Simulation summary

amorphous Si82B18 oxide
functional: r2SCAN with HSE06's shift
remark: a learned potential made the glass
calculated Tauc bandgap Eg: 8.459 eV
n (λ = 633 nm): 1.467

non-crystalline Se62Ge38
functional: r2SCAN with HSE06's shift
remark: a learned potential made the glass; this method failed a lab check: Tauc gap, between like materials
calculated Tauc bandgap Eg: 1.292 eV

non-crystalline Ge46Se40S14
functional: r2SCAN with HSE06's shift
remark: a learned potential made the glass; this method failed a lab check: Tauc gap, between like materials
calculated Tauc bandgap Eg: 1.037 eV

non-crystalline Al2O3-SiO2-B2O3-SrO (molar ratio 44.9:31.5:12.6:11)
functional: r2SCAN with HSE06's shift
remark: a learned potential made the glass
calculated Tauc bandgap Eg: 6.216 eV
n (λ = 633 nm): 1.616

non-crystalline La2O3-TiO2 (molar ratio 37:63)
functional: r2SCAN with HSE06's shift
remark: a learned potential made the glass
calculated Tauc bandgap Eg: 4.540 eV
n (λ = 633 nm): 2.145

non-crystalline Nb2O5-Al2O3 (molar ratio 63:37)
functional: r2SCAN with HSE06's shift
remark: a learned potential made the glass
calculated Tauc bandgap Eg: 4.205 eV
n (λ = 633 nm): 2.049

non-crystalline Se88As12
functional: r2SCAN with HSE06's shift
remark: a learned potential made the glass; this method failed a lab check: Tauc gap, between like materials
calculated Tauc bandgap Eg: 1.408 eV

non-crystalline SiO2-GeO2-Al2O3 (molar ratio 55.9:36.6:7.5)
functional: r2SCAN with HSE06's shift
remark: a learned potential made the glass
calculated Tauc bandgap Eg: 5.448 eV
n (λ = 633 nm): 1.544

non-crystalline Se37Ge34As29
functional: r2SCAN with HSE06's shift
remark: a learned potential made the glass; this method failed a lab check: Tauc gap, between like materials
calculated Tauc bandgap Eg: 0.894 eV

amorphous Si53Mg31Sr16 oxide
functional: r2SCAN with HSE06's shift
remark: a learned potential made the glass
calculated Tauc bandgap Eg: 6.043 eV
n (λ = 633 nm): 1.594

amorphous Si65Zn17Al10B8 oxide
functional: r2SCAN with HSE06's shift
remark: a learned potential made the glass
calculated Tauc bandgap Eg: 5.390 eV
n (λ = 633 nm): 1.539

non-crystalline Ta2O5-La2O3-HfO2 (molar ratio 82.1:6.6:11.3)
functional: r2SCAN with HSE06's shift
remark: a learned potential made the glass
calculated Tauc bandgap Eg: 4.700 eV
n (λ = 633 nm): 2.113

non-crystalline ZrO2-SiO2 (molar ratio 88:12)
functional: r2SCAN with HSE06's shift
remark: a learned potential made the glass
calculated Tauc bandgap Eg: 5.124 eV
n (λ = 633 nm): 2.135

non-crystalline HfO2-MgO-La2O3 (molar ratio 84.1:13.3:2.6)
functional: r2SCAN with HSE06's shift
remark: a learned potential made the glass
calculated Tauc bandgap Eg: 5.634 eV
n (λ = 633 nm): 2.057

non-crystalline Nb2O5-TiO2-BaO (molar ratio 24.2:44.7:31.1)
functional: r2SCAN with HSE06's shift
remark: a learned potential made the glass
calculated Tauc bandgap Eg: 4.243 eV
n (λ = 633 nm): 2.137

non-crystalline HfO2-TeO2 (molar ratio 10:90)
functional: r2SCAN with HSE06's shift
remark: a learned potential made the glass
calculated Tauc bandgap Eg: 3.57 eV
n (λ = 633 nm): 2.168

non-crystalline ZrO2-SiO2-TiO2 (molar ratio 71:15:14)
functional: r2SCAN with HSE06's shift
remark: a learned potential made the glass
calculated Tauc bandgap Eg: 4.573 eV
n (λ = 633 nm): 2.105

non-crystalline ZrO2-TiO2-WO3 (molar ratio 57:23:20)
functional: r2SCAN with HSE06's shift
remark: a learned potential made the glass
calculated Tauc bandgap Eg: 4.19 eV
n (λ = 633 nm): 2.206

amorphous Al62Si38 oxynitride with 12% N
functional: r2SCAN with HSE06's shift
remark: a learned potential made the glass
calculated Tauc bandgap Eg: 5.787 eV
n (λ = 633 nm): 1.649

non-crystalline Bi2O3-Ta2O5 (molar ratio 52:48)
functional: r2SCAN with HSE06's shift
remark: a learned potential made the glass
calculated Tauc bandgap Eg: 3.912 eV
n (λ = 633 nm): 2.269

amorphous Si44Se56
functional: r2SCAN with HSE06's shift
remark: a learned potential made the glass; this method failed a lab check: Tauc gap, between like materials
calculated Tauc bandgap Eg: 2.205 eV

non-crystalline SiO2-ZnO-SrO (molar ratio 67:27:6)
functional: r2SCAN with HSE06's shift
remark: a learned potential made the glass
calculated Tauc bandgap Eg: 4.957 eV
n (λ = 633 nm): 1.584

non-crystalline In2O3-SnO2-Al2O3 (molar ratio 33.3:45:21.7)
functional: r2SCAN with HSE06's shift
remark: a learned potential made the glass
calculated Tauc bandgap Eg: 2.561 eV
n (λ = 633 nm): 1.991

non-crystalline SiO2-Al2O3 (molar ratio 81:19)
functional: r2SCAN with HSE06's shift
remark: a learned potential made the glass
calculated Tauc bandgap Eg: 6.574 eV
n (λ = 633 nm): 1.496

non-crystalline Si0.94Al0.06O0.55N0.94
functional: r2SCAN with HSE06's shift
remark: a learned potential made the glass
calculated Tauc bandgap Eg: 5.060 eV
n (λ = 633 nm): 1.872

amorphous Si69Sr31 oxynitride with 30% N
functional: r2SCAN with HSE06's shift
remark: a learned potential made the glass
calculated Tauc bandgap Eg: 5.290 eV
n (λ = 633 nm): 1.734

non-crystalline Al2O3-Li2O-SiO2 (molar ratio 41:29.9:29.1)
functional: r2SCAN with HSE06's shift
remark: a learned potential made the glass
calculated Tauc bandgap Eg: 5.836 eV
n (λ = 633 nm): 1.595

amorphous Hf53Ta25Si22 oxide
functional: r2SCAN with HSE06's shift
remark: a learned potential made the glass
calculated Tauc bandgap Eg: 5.150 eV
n (λ = 633 nm): 1.963

non-crystalline Se45Ge20In20Sb15
functional: r2SCAN with HSE06's shift
remark: a learned potential made the glass; this method failed a lab check: Tauc gap, between like materials
calculated Tauc bandgap Eg: 0.498 eV

non-crystalline Ta2O5-TiO2 (molar ratio 66.7:33.3)
functional: r2SCAN with HSE06's shift
remark: a learned potential made the glass
calculated Tauc bandgap Eg: 4.496 eV
n (λ = 633 nm): 2.121

amorphous Al79Zr21 oxide
functional: r2SCAN with HSE06's shift
remark: a learned potential made the glass
calculated Tauc bandgap Eg: 5.430 eV
n (λ = 633 nm): 1.815

amorphous As26Ge6In6Se62
functional: r2SCAN with HSE06's shift
remark: a learned potential made the glass; this method failed a lab check: Tauc gap, between like materials
calculated Tauc bandgap Eg: 1.546 eV